We ran HSE on the magnesium-strontium pair (Mg(Hf)–Sr(Hf)) in ferroelectric orthorhombic hafnium(IV) oxide (remark: the host may rearrange around Mg_Hf–Sr_Hf(0); shallow levels aren't counted) and found that its highest stable charge is 0 e.

We ran HSE on B on Si's site next to Cl on C's site in 4H-SiC (P63mc) (remark: shallow levels aren't counted) and found that its highest stable charge is 2 e and its lowest stable charge is -1 e.